Simulation summary

formula	symmetry	method	result
MnS	P63/mmc	GGA-PBEsol	unit-cell volume (4 atoms) 53.64 Å³
InCdSr	C2/m	r2SCAN+SOC	unit-cell volume 350.8 Å³; number of atoms in the cell 12; volume per atom 29.23 Å³